Q: What does DFT-r2SCAN give for Sc6Co5Ru (Immm)?
A: The principal component of the electric field gradient at the ruthenium site is 1.07 ×10²¹ V/m², the ruthenium electric field gradient (EFG) asymmetry parameter is 0.86, the modulus of the ruthenium nuclear quadrupole coupling e²Qq/h is 11.9 MHz and the frequency of the uppermost Ru NQR line is 3.22 MHz.

Task: estimate the DFT-r2SCAN result for Ce2CN4 (No. 164).
Answer: m*_DOS (electrons) 27 m_e, effective density of states in the conduction band at 300 K 3.5e+21 cm^-3, energy separation to the next conduction band 0.05 eV, hole effective mass 1.6 m_e, density of states effective mass of holes 4.7 m_e and effective density of states in the valence band at 300 K 2.6e+20 cm^-3

Q: What does DFT-r2SCAN give for barium rhodium iridium silicide (BaRhIrSi2) (No. 119)?
A: The real part of the dielectric constant at a wavelength of 633 nm is -0.95 and the Im(ε) at 633 nm is 13.

Q: What does DFT-r2SCAN give for calcium rhodium platinum silicide (Ca2RhPt3Si4) (No. 115)?
A: The electronic density of states near the Fermi level (within about 0.4 eV) is 0.384 states/eV per atom.

Task: estimate the DFT-r2SCAN result for the Si (001)–TaC interface.
Answer: specific interfacial energy 1.29 J m⁻²

Q: What does AMSET without the carriers' screening of phonons (r2SCAN's bands fitted to HSE06's, with spin-orbit coupling) give for bismuth indium selenide (BiInSe3) (No. 160)?
A: The relative contribution of polar optical phonons to hole scattering in the pure crystal at 600 K is 88 %, the thermoelectric power factor (PF) anisotropy ratio, best/worst axis, with hole doping optimized for the best axis (AMSET, T = 600 K) is 2.6, the AMSET best-axis power factor S²σ at optimal hole doping at 600 K is 8.5 μW/(cm K²), the electrical conductivity σ computed with AMSET for 10¹⁹ cm⁻³ hole doping at 600 K is 30 S/cm and the hole mobility at p = 10¹⁹ cm⁻³ and 600 K (AMSET) is 18 cm²/(V s).

Task: estimate the r2SCAN+rVV10 result for the hexagonal Co (0001)/cubic CdSe (110) interface (remark: this method failed a lab check: work of separation).
Answer: work of separation (WoS) 1.45 J m⁻²

Q: What does DFT-r2SCAN give for neutral strontium on the silicon site in cubic perovskite SrSiO3 (pure-element reservoirs, 40-atom supercell) (remark: doubtful)?
A: The defect formation energy is 8.32 eV.

Q: What does r2SCAN+rVV10 give for ordered Mg0.6Cd0.4Se (No. 119)?
A: The ρ_calc is 4.27 g/cm^3, the energy above the convex hull of competing phases is 14 meV/atom and the cohesive energy of the solid is 3.31 eV atom⁻¹.

Q: What does DFT-r2SCAN give for MgCu8In3 intermetallic (No. 160)?
A: The principal component of the electric field gradient at the magnesium site is -0.13 ×10²¹ V/m², the magnesium electric field gradient (EFG) asymmetry parameter is 0.00, the modulus of the magnesium nuclear quadrupole coupling e²Qq/h is 0.603 MHz and the frequency of the uppermost Mg NQR line is 0.181 MHz.

Task: estimate the DFT-r2SCAN result for MnPd8Au2 intermetallic (No. 12).
Answer: net spin moment 0.57 μB per atom

Q: What does DFT-r2SCAN give for SnMo4GeC2 (No. 187)?
A: The phonon-limited in-plane resistivity ρab at 300 K is 39.42 μΩ·cm, the c-axis resistivity due to electron-phonon scattering at 300 K is 88.80 μΩ·cm, the λep is 0.888 and the electron MFP at 300 K is 2.369 nm.

Q: What does GAM give for LaZr2Pb intermetallic (No. 63)?
A: The electronic density of states near the Fermi level (within about 0.2 eV) is 1.117 states/eV per atom.

Task: estimate the DFT-HSE06 result for Nb4SiBi2(1 0 1) (No. 140) (11.1-Å-thick slab) (remark: doubtful: it includes the strain energy of another functional's geometry).
Answer: surface energy σ 1.70 J m⁻²

Q: What does r2SCAN+rVV10 give for niobium vanadium telluride (Nb3VTe8) (No. 166)?
A: The density of states at the Fermi level with spin-orbit coupling is 0.33 per eV per atom.

Q: What does DFT-r2SCAN give for La2RhAl intermetallic (No. 38)?
A: The free-carrier plasma energy without interband screening is 3.22 eV, the unscreened plasma energy (minimum over polarisation directions) is 2.99 eV, the first (lowest) plasmon energy is 11.20 eV, the plasmonic figure of merit −ε′/ε″ at 633 nm is 0.41, the solar absorptance at zero transmittance is 36 % and the visible light transmittance of a 10 nm film is 25 %.

Task: estimate the r2SCAN+rVV10 result for Ccce AuSn4(010) on I4/mcm BaTe2(112).
Answer: shortest film–substrate distance 2.96 Å and interface dipole 0.76 eV

Q: What does revM11 give for Be2Zn2STe3 (R3m) (+1.12% shear strain between [11-20] and [0001])?
A: The calculated minimum direct energy gap is 6.835 eV.

Q: What does DFT-r2SCAN give for Nb2WCr intermetallic (No. 123)?
A: The 450 nm reflectance is 58 %, the 550 nm reflectance is 57 %, the 633 nm reflectance is 57 % and the 650 nm reflectance is 57 %.

Task: estimate the HSE06 + SOC result for holes in YLiSiO4 (No. 14).
Answer: Seebeck coefficient α for a doping density of 1e+18/cm³ at 300 K 618 μV K⁻¹, Seebeck coefficient α for a doping density of 1e+19/cm³ at 300 K 421 μV K⁻¹, Seebeck coefficient α for a doping density of 1e+20/cm³ at 300 K 229 μV K⁻¹ and Seebeck coefficient α for a doping density of 1e+21/cm³ at 300 K 80 μV K⁻¹

Task: estimate the HSE06 + SOC result for electrons in cubic perovskite TiPbO3.
Answer: Seebeck coefficient α for a doping density of 1e+18/cm³ at 300 K -678 μV K⁻¹, Seebeck coefficient α for a doping density of 1e+19/cm³ at 300 K -480 μV K⁻¹, Seebeck coefficient α for a doping density of 1e+20/cm³ at 300 K -282 μV K⁻¹ and Seebeck coefficient α for a doping density of 1e+21/cm³ at 300 K -95 μV K⁻¹

Task: estimate the DFT-r2SCAN result for Ca2BN2F (Pnma) (at 600 K).
Answer: κL ∥ a (within one 100 nm grain) 1.9 W/m-K, κL ∥ b (within one 100 nm grain) 3.0 W/m-K and c-axis lattice thermal conductivity of a single 100 nm grain 1.4 W/m-K

Task: estimate the DFT-r2SCAN result for YRh4Ga2Al (R-3m).
Answer: principal component of the electric field gradient at the aluminum site -1.29 ×10²¹ V/m², aluminum electric field gradient (EFG) asymmetry parameter 0.00, modulus of the aluminum nuclear quadrupole coupling e²Qq/h 4.57 MHz and frequency of the uppermost Al NQR line 1.37 MHz

Q: What does r2SCAN+U give for nickel cobalt oxide (NiCoO2) (No. 166)?
A: The ρ_calc is 6.61 g/cm^3 and the energy above the convex hull of competing phases is 3 meV/atom.

Task: estimate the DFT (LDA) result for CeRu2As2 (I4/mmm) (-1% biaxial strain in the (001) plane).
Answer: electronic density of states near the Fermi level (within about 0.2 eV) 1.423 states/eV per atom, spin polarisation near the Fermi level 30.81 % and largest local magnetic moment (spin contribution) 0.319 μ_B

Task: estimate the LDA (VWN) result for titanium platinum silicide (TiPtSi) (No. 216) (external pressure of 8 GPa).
Answer: calculated minimum direct energy gap 1.680 eV

Task: estimate the r2SCAN with HSE06 band edges result for the yttrium vacancy in orthorhombic perovskite ScYO3.
Answer: charge-state transition level (−1/+1) referenced to the VBM 1.25 eV, charge-state transition level (−1/+1) under the CBM 5.08 eV, charge-state transition level (−2/−1) referenced to the VBM 1.39 eV, charge-state transition level (−2/−1) under the CBM 4.94 eV, charge-state transition level (−3/−2) referenced to the VBM 1.59 eV and charge-state transition level (−3/−2) under the CBM 4.74 eV

Task: estimate the DFT-PBEsol result for InCuSi2O6 (No. 146).
Answer: ΔEf -2.01 eV atom⁻¹

Q: What does GFN1-xTB (tight binding) give for TiIr7 intermetallic (No. 225) ((001)-plane biaxial strain: -1%)?
A: The lowest q = 0 optical phonon frequency ν_opt (minus sign if imaginary) is 84.02 cm^-1.

Q: What does DFT-r2SCAN give for lanthanum iron germanide (LaFe2Ge2) (No. 139)?
A: The CIELAB lightness is 73, the colour parameter a* is 0.00, the b* is 4 and the C* (CIELAB color) is 4.

Task: estimate the HSE06 + SOC result for CdBiSe2I (No. 12).
Answer: intrinsic S at 900 K -340 μV K⁻¹

Task: estimate the r2SCAN+rVV10 result for GdCeO2Br2 (No. 99).
Answer: electron effective mass in the ab plane 1.6 m_e and effective electron mass in the c direction 39 m_e